Formula; Symmetry; System; Functional; Remark; Result
Mg6GeO8; Fm-3m; Ge self-interstitial (Ge_i); r²SCAN with HSE06 band edges; further charges may be stable; "E_ZPL (hole capture, initial charge 0) 5.12 eV; Franck–Condon relaxation energy on hole trapping by the 0 charge state 1.36 eV; avg. phonon energy (h⁺ capture at q = 0) 61 meV; lower bound on the Huang–Rhys factor S for hole capture in charge state 0 22.3; luminescence peak if a centre of charge 0 captures a hole radiatively 3.76 eV"
NaCuAgPS4; I-4; -; DD-RSH-CAM; -; calculated band gap E_g 3.43 eV
SrMg2In; P4/nmm; -; DFT (r2SCAN); -; "unscreened intraband plasma energy 4.16 eV; smallest eigenvalue of the unscreened plasma frequency tensor 1.72 eV; lowest plasmon energy ħω_pl 10.28 eV; plasmonic FOM (−Re ε/Im ε) at 633 nm 0.50; solar absorptance α_s (opaque) 32 %; visible light transmittance of a 10 nm film 25 %"
LiAg2PCl6; R3; ε_biax = -3% in the (0001) plane, all other strains zero; rev-vdW-DF2; -; calculated band gap E_g 2.70 eV